Computed values

We ran DD-RSH-CAM on Mn on Sb's site in K3Cd2SbO6 in C2/m and found that its ε(+2/+1) − Ev is 0.54 eV, its Ec − ε(+2/+1) is 4.36 eV, its ε(+1/0) − Ev is 1.59 eV, its Ec − ε(+1/0) is 3.31 eV, its ε(0/-1) − Ev is 2.03 eV and its Ec − ε(0/-1) is 2.87 eV. We ran HSE06 on a N(Se) center in La4Si2O7Se3 in I41/amd (site 4b at 0 0.25 0.38) (remark: further charges may be stable) and found that its ε(0/-1) − Ev is 0.51 eV and its Ec − ε(0/-1) is 2.82 eV.